At the DFT-r2SCAN level, Li2Ca2Si2O7 (P6_122, hexagonal) shows an average frequency weighted by the Li partial VDOS of 426 1/cm, an average frequency weighted by the Ca partial VDOS of 214 1/cm, an average frequency weighted by the Si partial VDOS of 587 1/cm and an average frequency weighted by the O partial VDOS of 479 1/cm.
At the OFR2 level, the Nb-Ni compound Nb8Ni (I4/mmm, tetragonal) shows an electronic density of states near the Fermi level (within about 0.2 eV) of 1.002 states/eV per atom.
At the isotropic Eliashberg theory in r²SCAN level, NaCl-type HoS shows a Tc (iso. Eliashberg, r2SCAN) of 3.5 K.
According to r²SCAN+rVV10, the platinum uranium selenide PtUSe4 (P2/m, monoclinic) has an abs(m_spin) on U (SOC) of 1.51 μ_B.
At the r²SCAN+U level, SrInMoF6 (P-31c) shows a TC of 0.69 K, a mean-field estimate of the ordering temperature of 0.82 K, a Curie-Weiss temperature θCW of 0.82 K, a magnon bandwidth of 0.19 meV, a stiffness constant D in the magnon dispersion E = Dq² of 1.1 meV Å² and an exchange stiffness constant of 0.01 pJ/m.
According to DFT-PBEsol, the manganese vanadium boride MnV5B8 (C2, monoclinic) ((100) biaxial strain, ε = -1%) has an average volume per atom of 8.1 Å³ per atom.
According to DFT-r2SCAN, Y2GeO5 (C2/c, monoclinic) has a K/G of 1.58, a longitudinal wave speed cL of 5.64 km/s, a transverse sound velocity of 3.31 km/s, a vm of 3.67 km/s, a TD of 452 K and a κph,min of 1.2 W/(m·K).
At the r²SCAN+U level, orthorhombic NdCrO3 shows a bulk modulus K of 193 GPa.
At the DFT-r2SCAN level, NaBa4CuO4(CO3)2 (I-42m, tetragonal) shows an elastic constant C11 of 146 GPa, an elastic constant C12 of 49.4 GPa, an elastic constant C13 of 40.0 GPa, an elastic constant C33 of 139 GPa, an elastic constant C44 of 20.0 GPa and an elastic constant C66 of 52.1 GPa.
According to r²SCAN+rVV10 shifted to the HSE06 gap, C10H11NOS (P-1) has an optical absorption edge at 1 μm⁻¹ (direct transitions only) of 4.93 eV, a calculated E_onset − Eg of 0.13 eV, an optical absorption edge at 10 μm⁻¹ (direct transitions only) of 5.07 eV, a direct optical absorption coefficient α at λ = 589 nm of 0.00 per μm and an ideal solar cell efficiency η (thickness L = 0.5 μm, direct absorption) of 0.0 %.
According to DFT-r2SCAN, the silver copper platinum oxide Ag2CuPt2O6 (C2/m, monoclinic) has a conduction-band density-of-states effective mass of 2.3 m_e, an effective conduction band density of states (300 K) of 8.9e+19 cm^-3, a CB1–CB2 separation within the CBM spin channel of 0.21 eV, a hole effective mass mp* of 4.8 m_e, a density-of-states mass md* for holes of 6.6 m_e and an effective density of states in the valence band at 300 K of 4.2e+20 cm^-3.
At the DFT-r2SCAN level, the Mg-Rh-Ir compound MgRh14Ir (P4/mmm, tetragonal) shows a wavelength of the reflectance dip of 390 nm and a reflectance R(λ_dip) of 74 %.
At the DFT-r2SCAN level, ScMn2SiC (Cmcm, orthorhombic) shows a maximum local magnetic moment of 1.57 μ_B, a μ_0M_s of 0.60 T, an absolute value of the spin polarization at EF of 6 % and a FM stabilisation energy against the most favourable competing order of 21 meV per magnetic atom.
At the DFT-r2SCAN level, Mo4SiB (P4/mcc, tetragonal) shows a real part of the dielectric function at 633 nm of -0.04 and an imaginary permittivity ε″ at 633 nm of 28.
At the DFT-HSE06 level, a (100)-oriented β-NaFeO2-type MgSiN2 surface (terminated by N over MgSi, N and N, from the bulk band edges) shows an E_vac − E_VBM of 6.20 eV.
At the HSE06+SOC level, the cesium nickel selenide Cs2Ni3Se4 (Fmmm, orthorhombic) shows a 900 K intrinsic carrier concentration of 2.2e+15 cm^-3.